Simulation summary

1. Ba4Zr3TiO12 (space group P4/mmm, tetragonal): HSE06 cell volume 284.4 Å³, number of atoms in the cell 20
2. copper indium selenide (space group P-4m2, tetragonal): r²SCAN unit cell volume (4 atoms) 98.36 Å³
3. CsMn2Be2As3 (space group Pmma, orthorhombic): r2SCAN+rVV10 volume of the conventional unit cell (Z = 2) 334.4 Å³
4. KNa2CuH4 (space group I-4, tetragonal): r²SCAN cell volume 243.8 Å³, number of atoms in the cell 16
5. Cs2PbSn2Te4 (space group C2/m, monoclinic): HSE06 unit cell volume 734.7 Å³, number of formula units Z 2, volume per atom 40.82 Å³
6. InAl4Sb5 (space group Imm2): r2SCAN+rVV10 unit cell volume (20 atoms) 603.8 Å³, volume per atom 30.19 Å³
7. ordered MoGe0.5Si1.5 (space group Amm2, orthorhombic): PBEsol cell volume (12 atoms) 164.1 Å³, volume per atom 13.68 Å³
8. Na2WO4 (space group Fd-3m): B3LYP unit cell volume 779.0 Å³, number of formula units Z 8, volume per atom 13.91 Å³
9. Al2NP (space group R3m, rhombohedral): r2SCAN0 volume of the unit cell (hexagonal axes, Z = 3) 177.1 Å³
10. PbB2O2F4 (space group P1): r²SCAN volume of the conventional unit cell 110.2 Å³, number of formula units Z 1
11. La2Mn2CSi2 (space group C2/m, monoclinic): PBEsol cell volume (Z = 2) 244.3 Å³
12. TaMo7 (space group Im-3m, cubic): MACE-MPA-0 (machine-learned potential) unit-cell volume (16 atoms) 256.3 Å³, volume per atom 16.02 Å³